When triclinic Sr₄Ca₄Co₅Fe₃O₂₄ (space group P1) is calculated with HSE06, the calculated gap of one spin is 1.87 eV.
When rhombohedral Nb₂RuCo₃ (space group R-3m) is calculated with PET-OMat-S (machine-learned potential), the elastic constant C44 is 96.54 GPa, the Poisson's ratio (Hill average) is 0.308, the longitudinal speed of sound in a polycrystal is 6.098 km/s, the transverse speed of sound in a polycrystal is 3.209 km/s and the elastic Debye temperature is 449.3 K.
We ran r2SCAN on rhombohedral K₂SrCu₃F₁₂ (space group R-3m) and found that its nearest neighbours (Cu–F) is 1.86 Å, its nearest neighbours (Sr–F) is 2.52 Å and its nearest neighbours (K–F) is 2.59 Å.
We ran PBEsol on Au substituting for Cu (next to 8 Al) in Pt2NiCu2Al7 (space group Cm) (12.5% Au) and found that its mean distance from the doped site to its 8 nearest neighbours is 2.609 Å and its change in volume per atom is 1.017 %.
When P63/mmc Nb2AlC(0001) on P4/nmm PrOCl(001) is calculated with r2SCAN+rVV10 (remark: this method failed a lab check: work of separation), the work of separation is 1.04 J/m².
We ran r2SCAN + SOC on mobile electrons in rhombohedral lithium hexafluoroaurate (space group R-3) (remark: The electrons are so heavy that they may hop rather than move in bands, which the calculation assumes) and found that its Seebeck coefficient at 900 K (doping 1e+18 per cm³) is -903 μV/K, its Seebeck coefficient at 900 K (doping 1e+19 per cm³) is -704 μV/K, its Seebeck coefficient at 900 K (doping 1e+20 per cm³) is -506 μV/K and its Seebeck coefficient at 900 K (doping 1e+21 per cm³) is -306 μV/K.
When orthorhombic Zn₂InGa₄ (space group Immm) is calculated with r2SCAN, the plasma frequency is 8.70 eV, the rms Fermi velocity is 12.3 ×10⁵ m/s, the resistivity times mean free path is 8.40 ×10⁻¹⁶ Ω m², the lowest plasma frequency is 8.49 eV, the highest plasma frequency is 9.08 eV and the resistivity times mean free path along best axis is 7.88 ×10⁻¹⁶ Ω m².
When tetragonal MnPdPtZn (space group I-4m2) is calculated with r2SCAN, the mean Bader basin volume (Mn) is 10.3 Å³, the mean Bader basin volume (Pd) is 16.4 Å³, the mean Bader basin volume (Pt) is 19.7 Å³ and the mean Bader basin volume (Zn) is 11.0 Å³.
We ran HSE06 on monoclinic MgCdSe₂ (space group Cm) and found that its electronic permittivity is 5.02, its refractive index is 2.24, its birefringence is 0.012, its reflectance below the gap is 0.147 and its electronic polarisability is 14.9 Å³ per formula unit.
We ran rMS-RPBEl on tetragonal Pb₃HgTe₄ (space group P4/mmm) (at 8 GPa) (remark: doubtful: the average over energy may be far from the value at the Fermi level itself, and can even change the other way) and found that its density of states within about 0.2 eV of the Fermi level is 0.277 states/eV per atom.
We ran r2SCAN+rVV10 on orthorhombic BaSrMgAs₂ (space group Cmc2₁) (at 600 K) and found that its lattice thermal conductivity is 1.3 W/(m K), its isotopically pure lattice thermal conductivity is 1.3 W/(m K), its lattice thermal conductivity in 100 nm grains is 1.0 W/(m K), its lattice thermal diffusivity is 0.94 mm²/s, its isochoric heat capacity is 1.36 MJ/(m³ K) and its heat capacity weighted anharmonic linewidth percent of frequency is 3.3.
When a Hg vacancy (VHg) in aktashite (Cu₆Hg₃As₄S₁₂) (in the growth that favours it most) is calculated with r2SCAN with HSE06 band edges, the formation energy with Fermi level at valence band top (charge 0) is 1.16 eV, the formation energy with Fermi level at valence band top (charge -1) is 1.20 eV and the formation energy with Fermi level at valence band top (charge -2) is 1.36 eV.
When cubic perovskite AgMgF3 (space group Pm-3m) is calculated with AFQMC on cohesion (with the RPA's size correction), the cohesive energy by AFQMC is 4.161 eV per atom and the share of the cohesive energy that comes from correlation is 26 %.
When hexagonal YNi₃B₂ (space group P6/mmm) is calculated with r2SCAN, the shear modulus is 96.0 GPa, the Young's modulus is 249 GPa, the Poisson ratio is 0.29, the density is 7.19 g/cm³, the hydrostatic bulk modulus is 201 GPa and the universal anisotropy index is 0.28.
When mobile electrons in trigonal AgSbTeO₆ (space group P-31c) is calculated with r2SCAN + SOC (remark: The undoped crystal's own electrons and holes change the coefficient by 10 μV/K or more up to 10¹⁸ per cm³ at 600 K and up to 10¹⁹ at 900 K, and the second set's often at heavier doping and lower temperature too. Those values hang on the gap, and on giving electrons and holes the same relaxation time. r2SCAN usually makes a gap too narrow. HSE06 gives these bands a gap of 1.85 eV), the Seebeck coefficient at 300 K (doping 1e+18 per cm³) is -359 μV/K, the Seebeck coefficient at 300 K (doping 1e+19 per cm³) is -173 μV/K and the Seebeck coefficient at 300 K (doping 1e+20 per cm³) is -49 μV/K.
When Sr2CaTeO6 (space group P21/c) is calculated with r2SCAN, the quadrupole coupling size (Ca) is 0.392 MHz, the highest NQR line (Ca) is 0.083 MHz, the field gradient Vzz (Te) is -0.63 ×10²¹ V/m² and the field gradient's asymmetry (Te) is 0.80.